orthorhombic S2Si was studied in rev-vdW-DF2, where its interchain binding energy equals 116 meV/Å and its single-chain energy per unit length above the bulk ground state equals 128.3 meV/Å.